Calculated properties

We ran vdW-DF2 on orthorhombic F6 N1 O2 Pt1 (space group Cmmm) and found that its net moment is 0.10 μB/atom.

When hexagonal InFeO3 (space group P63/mmc) (at 12 GPa) is calculated with HSE06 (remark: not the ground state), the largest spin moment on one atom is 4.088 μB.

When WNi2Si3 (space group Pmc21) is calculated with r2SCAN, the lattice constant a is 3.431 Å, the lattice constant b is 8.642 Å, the lattice constant c is 5.183 Å, the density is 8.329 g/cm³, the mean distance to the nearest neighbour is 2.301 Å and the shortest distance from W to its first shell of neighbours is 2.500 Å.

We ran HSE06 on a (011)-oriented surface of orthorhombic Cu1 Ga1 Se1 Te1 (space group I2$_{1}$2$_{1}$2$_{1}$) (outermost layer Se, subsurface Ga, from the bulk band edges) and found that its surface ionization energy is 5.45 eV.

We ran r2SCAN on a (111)-oriented surface of L12 Cu$_{3}$Au (space group Pm-3m) (remark: on (111), next to Cu) and found that its energy of H2O's fragments side by side in r2SCAN is -0.32 eV.

When monoclinic PdS$_{2}$ (palladium disulfide) (space group C2/m) (T = 300 K) is calculated with r²SCAN+rVV10, the median speed (heat carriers along the best direction) is 2.5 km/s and the median lifetime (heat carriers along the best direction) is 12 ps.

When monoclinic K3 O8 Pu1 V2 (space group C2/m) is calculated with r²SCAN+U, the sizes of spin moments (with spin-orbit coupling, Pu) is 4.20 μB and the net spin moment (with spin-orbit coupling) is 4.85 μB per formula unit.

We ran r²SCAN+U on triclinic Ba1 O16 Ti8 (space group P-1) and found that its energy above hull is 3 meV/atom and its density is 4.19 g/cm³.

When rhombohedral Al1 H6 Lu1 (space group R-3m) (at 6 gigapascals) is calculated with optPBE-vdW, the mean electron mass is 0.29 m_e.

We ran r2SCAN on tetragonal F4 Na1 Tb1 (space group I4$_{1}$/amd) and found that its field gradient Vzz (Na) is 0.103 ×10²¹ V/m², its field gradient's asymmetry (Na) is 0.00, its quadrupole coupling size (Na) is 0.258 MHz, its highest NQR line (Na) is 0.129 MHz, its field gradient Vzz (F) is 2.20 ×10²¹ V/m² and its field gradient's asymmetry (F) is 0.55.

We ran r²SCAN+U on rhombohedral Ac1 B4 Cr3 O12 (space group R32) and found that its mean Bader charge (Cr) is 1.96 e, its mean Bader charge (Ac) is 2.36 e, its mean Bader charge (B) is 2.42 e and its mean Bader charge (O) is -1.49 e.

When rhombohedral Dy1 O6 Tm3 (space group R3) is calculated with r2SCAN, the electronic permittivity by r2SCAN is 3.84.

We ran PBEsol on rhombohedral KNbO3 (space group R3m) (+1% biaxial strain in the (10-10) plane) and found that its lowest optical phonon at the zone centre (negative if imaginary) is 106.0 cm⁻¹, its mean electronic relative permittivity is 5.433 and its long-wavelength refractive index (mean over directions) is 2.331. In experiments on unstrained KNbO3 (Amm2), the electronic permittivity is 4.69 and the refractive index is 2.2 (single crystal, at 633 nm).

When Zn8SbP7Se8S16 (space group Cm) is calculated with r²SCAN+D4, the net moment is 0.00 μB/atom.

We ran HSE06 on orthorhombic Ag1 La7 Mn8 O23 (space group Amm2) and found that its sizes of the largest moments within atomic spheres (Mn) is 3.44 μB and its sizes of the largest moments within atomic spheres (O) is 0.19 μB.

We ran r2SCAN on Zn2SeTe (space group P3m1) (at 0.5 GPa) and found that its lowest optical phonon at the zone centre (negative if imaginary) is 28.80 cm⁻¹.

We ran r2SCAN on brannerite-type MgV2O6 (space group C2/m) and found that its mean electron mass is 3.60 m_e.

When La2Zn7In (space group P-4m2) is calculated with r2SCAN, the electrons per atom (filled shells, La 5d) is 2.8, the band centre from the Fermi level (filled shells, La 5d) is -1.78 eV, the electrons per atom (filled shells, La 4f) is 0.2, the band centre from the Fermi level (filled shells, La 4f) is -1.36 eV, the electrons per atom (filled shells, Zn 3d) is 10 and the band centre from the Fermi level (filled shells, Zn 3d) is -7.25 eV.

We ran r²SCAN with HSE06 band edges on a missing B atom ($\mathrm{v_{B}}$) in tetragonal Mg$_{3}$BN$_{3}$ (magnesium boronitride) (space group P4/mmm) (remark: further charges may be stable) and found that its transition level above valence band (+1/-1) is 0.14 eV and its transition level below conduction band (+1/-1) is 1.12 eV.

When tetragonal In1 Mg2 Pt1 Sr1 (space group I4mm) is calculated with r2SCAN, the interband ε2 (0.5 eV) is 73, the interband ε2 (0.75 eV) is 38, the interband ε2 (1 eV) is 27, the interband ε2 (1.25 eV) is 19, the interband ε2 (1.5 eV) is 16 and the interband ε2 (2 eV) is 9.0.

We ran r²SCAN+rVV10 on amorphous Nb$_{0.72}$Ta$_{0.28}$O$_{2.5}$ (remark: a learned potential made the glass; the cells have voids) and found that its harmonic heat capacity (500 K) is 0.487 J/(g K) and its harmonic heat capacity (600 K) is 0.505 J/(g K).

When trigonal Ir1 Nb1 O9 W1 (space group P3m1) is calculated with PET-OMat-S (machine-learned potential), the lowest optical phonon at the zone centre (negative if imaginary) is 117.6 cm⁻¹.

We ran r²SCAN+rVV10 with HSE06 band edges on O incorporated on the P sublattice ($\mathrm{O_{P}}$) in orthorhombic Ba1 P4 Te2 (space group Pnma) (Wyckoff position 4c at (0.1, 0.25, 0.67), growth conditions giving the defect its lowest formation energy) (remark: further charges may be stable) and found that its formation energy with Fermi level in mid gap is 2.03 eV.

We ran r2SCAN on rhombohedral Cr3 Mn1 Nb2 (space group R-3m) and found that its magnetisation is 0.38 T and its spin polarisation at Fermi level is 32 %.